Calculated properties

formula & symmetry & functional & remark & result \\
\hline
PrRu2Si2 & I4/mmm & r2SCAN meta-GGA & 4f moments left out & magnetic moment 0.00 μB per formula unit \\
strontium thioindate (SrIn₂S₄) & Pnma, no. 62 & r2SCAN+rVV10 & - & net magnetic moment 0.00 μB per formula unit \\